La2ScRh4Sn3 (P-4m2) | r2SCAN | quadrupole coupling size (Sc): 14.7 MHz | highest NQR line (Sc): 3.15 MHz
cubic RuAl(100) deposited on tetragonal BaMoO4(001), lattice match 3 | r²SCAN+rVV10 with HSE06 band edges (remark: this method failed a lab check: a barrier's change between two metals on one substrate) | electron barrier: 1.22 eV | hole barrier: 4.30 eV